According to r2SCAN meta-GGA, scandium titanium nitride (ScTi4N5) in I4/m, #87 has a G-modulus of 193 GPa and an elastic modulus of 470 GPa.

According to r2SCAN meta-GGA, BaH12Ir2Nd2Te in P-3m1, #164 has a G-modulus of 31 GPa and an elastic modulus of 78 GPa.

According to r2SCAN+rVV10, silver indium sulfide (AgIn5S8) in P-42m, #111 has a G-modulus of 15.4 GPa, an elastic modulus of 40.3 GPa, a Poisson's ratio of 0.31, a crystal density of 4.43 g/cm3, a bulk modulus (K) of 33.6 GPa and a universal elastic anisotropy index of 1.8. Measurements on Ag0.5In2.5S4 (alloy, spinel, Fd-3m) find a density of 4.92 g/cm³ (X-ray density).

At the r2SCAN+U level, cubic perovskite Cl3KMn shows a G-modulus of 18.6 GPa, an elastic modulus of 47.7 GPa, a Poisson's ratio of 0.28, a crystal density of 2.62 g/cm3, a bulk modulus (K) of 36.2 GPa and a universal elastic anisotropy index of 0.12. Measurements on Cl3KMn (tetragonal perovskite) find a density of 2.67 g/cm³ (flotation in toluene).

According to r2SCAN meta-GGA, PaAu3 intermetallic in Fm-3m, #225 has a G-modulus of 16 GPa and an elastic modulus of 47 GPa.

According to r2SCAN meta-GGA, magnesium hafnium zirconium oxide (Mg2Hf3Zr2O12) in P-1, #2 has a G-modulus of 80 GPa and an elastic modulus of 209 GPa.

At the r2SCAN meta-GGA level, cesium sodium titanium fluoride (CsNaTiF6) in Pbcm, #57 shows a G-modulus of 12.9 GPa, an elastic modulus of 34.0 GPa, a Poisson's ratio of 0.32, a crystal density of 3.53 g/cm3, a bulk modulus (K) of 31.2 GPa and a universal elastic anisotropy index of 0.85.

According to r2SCAN meta-GGA, Be4P2Se3Si3 in P-4m2, #115 has a G-modulus of 63 GPa and an elastic modulus of 153 GPa.

According to r2SCAN meta-GGA, La3Ga8 intermetallic in Immm, #71 has a G-modulus of 50 GPa and an elastic modulus of 121 GPa.

According to r2SCAN meta-GGA, La2Mn2Si2C in C2/m has a G-modulus of 52.5 GPa, an elastic modulus of 128 GPa, a Poisson's ratio of 0.22, a crystal density of 5.69 g/cm3, a bulk modulus (K) of 71.8 GPa and a universal elastic anisotropy index of 1.3.

At the r2SCAN meta-GGA level, indium tantalum niobium selenide (In2Ta2NbSe6) in R32, #155 shows a G-modulus of 23.5 GPa, an elastic modulus of 54.9 GPa, a Poisson's ratio of 0.17, a crystal density of 7.08 g/cm3, a bulk modulus (K) of 16.5 GPa and a universal elastic anisotropy index of 4.5.

According to r2SCAN+U, Cu2CoF6 in C2/m has a G-modulus of 23.1 GPa, an elastic modulus of 62.2 GPa, a Poisson's ratio of 0.35, a crystal density of 4.58 g/cm3, a bulk modulus (K) of 60.5 GPa and a universal elastic anisotropy index of 6.5.

At the r2SCAN meta-GGA level, Ti3Fe4Zn intermetallic in P4/mmm, #123 shows a G-modulus of 55.9 GPa, an elastic modulus of 145 GPa, a Poisson's ratio of 0.30, a crystal density of 6.66 g/cm3, a bulk modulus (K) of 120 GPa and a universal elastic anisotropy index of 0.23.

At the r2SCAN+rVV10 level, rubidium iron telluride (RbFe2Te3) in Cmcm, #63 shows a G-modulus of 10.0 GPa, an elastic modulus of 25.7 GPa, a Poisson's ratio of 0.28, a crystal density of 5.11 g/cm3, a bulk modulus (K) of 19.4 GPa and a universal elastic anisotropy index of 1.2.

At the r2SCAN meta-GGA level, Y2NiRu intermetallic in Fm-3m, #225 shows a G-modulus of 48.7 GPa, an elastic modulus of 126 GPa, a Poisson's ratio of 0.29, a crystal density of 7.20 g/cm3, a bulk modulus (K) of 100 GPa and a universal elastic anisotropy index of 0.06.

At the r2SCAN meta-GGA level, GdAg2In intermetallic in Fm-3m, #225 shows a G-modulus of 26.2 GPa, an elastic modulus of 71.0 GPa, a Poisson's ratio of 0.36, a crystal density of 9.47 g/cm3, a bulk modulus (K) of 82.8 GPa and a universal elastic anisotropy index of 1.6.

At the r2SCAN+U+rVV10 level, C5H18N2O21Se6V3 in P1, #1 shows a G-modulus of 15.5 GPa, an elastic modulus of 40.1 GPa, a Poisson's ratio of 0.29, a crystal density of 3.05 g/cm3, a bulk modulus (K) of 31.9 GPa and a universal elastic anisotropy index of 1.3.

At the r2SCAN meta-GGA level, RhIr4Ga5 in P4/mmm shows a G-modulus of 72.9 GPa, an elastic modulus of 199 GPa, a Poisson's ratio of 0.36, a crystal density of 14.7 g/cm3, a bulk modulus (K) of 240 GPa and a universal elastic anisotropy index of 0.02.

According to r2SCAN meta-GGA, cubic CaSiO3 perovskite in Pm-3m has a G-modulus of 171 GPa, an elastic modulus of 416 GPa, a Poisson's ratio of 0.22, a crystal density of 4.24 g/cm3, a bulk modulus (K) of 244 GPa and a universal elastic anisotropy index of 0.66. Experimentally, it has a density of 4.2 g/cm³ (cubic perovskite, 298 K) and a bulk modulus of 236 GPa (cubic perovskite, 300 K, isothermal, compression).

According to r2SCAN meta-GGA, GdNi9In2 intermetallic in P4/mbm, #127 has a G-modulus of 68.8 GPa, an elastic modulus of 180 GPa, a Poisson's ratio of 0.31, a crystal density of 9.42 g/cm3, a bulk modulus (K) of 155 GPa and a universal elastic anisotropy index of 0.12.

According to r2SCAN meta-GGA, Y3ZnS2 in Immm has a G-modulus of 48 GPa and an elastic modulus of 120 GPa.

According to r2SCAN+rVV10, SrIn2P2 in P63/mmc has a G-modulus of 38 GPa and an elastic modulus of 94 GPa.

At the r2SCAN meta-GGA level, Ni3Zn intermetallic in I4/mmm, #139 shows a G-modulus of 80 GPa and an elastic modulus of 211 GPa.

According to r2SCAN meta-GGA, ScPdZnIn intermetallic in F-43m, #216 has a G-modulus of 31.6 GPa, an elastic modulus of 86.4 GPa, a Poisson's ratio of 0.37, a crystal density of 7.85 g/cm3, a bulk modulus (K) of 108 GPa and a universal elastic anisotropy index of 5.2.